First-principles data

According to r2SCAN, LiPaSe<sub>2</sub> in #166 has an E<sub>hull</sub> of 38 meV atom⁻¹, an E<sub>coh</sub> of 4.75 eV atom⁻¹, a DOS at the Fermi level of 0.47 per eV per atom, a band-structure Sommerfeld coefficient γ<sub>band</sub> of 4.44 mJ/(mol K²), a crystallographic density D<sub>x</sub> of 7.11 g/cm3 and an energy of formation including the spin-orbit interaction of -1.493 eV atom⁻¹. At the r2SCAN level, CaMgRh<sub>2</sub>Ge<sub>2</sub> in #99 shows an E<sub>hull</sub> of 71 meV atom⁻¹, an E<sub>coh</sub> of 4.43 eV atom⁻¹, a DOS at the Fermi level of 0.42 per eV per atom, a band-structure Sommerfeld coefficient γ<sub>band</sub> of 5.88 mJ/(mol K²) and a crystallographic density D<sub>x</sub> of 6.11 g/cm3. At the r2SCAN+rVV10 level, AuGa<sub>2</sub>Se<sub>4</sub> in #111 shows an E<sub>hull</sub> of 96 meV atom⁻¹, an E<sub>coh</sub> of 3.38 eV atom⁻¹, a DOS at the Fermi level of 0.50 per eV per atom, a band-structure Sommerfeld coefficient γ<sub>band</sub> of 8.19 mJ/(mol K²), a crystallographic density D<sub>x</sub> of 6.32 g/cm3 and an energy of formation including the spin-orbit interaction of -0.424 eV atom⁻¹. According to PET-OMAD-S (machine-learned potential), chalcopyrite silver aluminum telluride (AgAlTe2) has a linear CTE α<sub>avg</sub> (300 K) of 5.927 ppm/°C, a Grüneisen γ(300 K) of 0.646, a constant-pressure heat capacity (Cp) at 300 K of 94.76 J/(mol K) and a S(298.15 K) of 167.28 J/(mol K).